With r²SCAN, we obtain for TiO(SeO$_3$) (P$\bar{1}$) a unit cell volume of 160.9 Å³, a number of atoms in the cell of 12 and a volume per atom of 13.41 Å³.

Calculations on CaScSe$_2$ (P4/mmm) with SG4 yield a conventional cell volume of 88.10 Å³, a number of atoms in the cell of 4 and a volume per atom of 22.02 Å³.